DFT results

Within LDA, Mg3Ga2O5Cl2 in I4/mmm is found to have a volume of the unit cell of 304.4 Å³ and a number of atoms in the cell of 24. LaZn3Si in Fmm2 was studied in HSE, where its volume of the unit cell (Z = 4) equals 382.3 Å³. AgCuPbSiTe4 in I-4 was studied in HSEsol, where its volume of the unit cell equals 490.2 Å³ and its number of atoms in the cell equals 16. Within r²SCAN, Ag2Nb3TeS6 in Amm2 is found to have a volume of the unit cell of 474.2 Å³ and a number of atoms in the cell of 24. HfVCr4 in P-3m1 was studied in GGA-PBE, where its volume of the unit cell (12 atoms) equals 164.6 Å³ and its volume per atom equals 13.72 Å³. Within GGA-PBEsol, AlAsO4 in Cmmm is found to have a volume of the unit cell of 108.1 Å³ and a number of formula units Z of 2. Within r2SCAN+D4, GeH4 in P2_12_12_1 is found to have a volume of the unit cell (20 atoms) of 267.2 Å³. Within r²SCAN, KAg2PS4 in I-42m is found to have a volume of the unit cell (16 atoms) of 362.6 Å³.